Mg3RhSn2 [Immm] by r2SCAN -> ρλ along the worst axis 30.8 ×10⁻¹⁶ Ω m²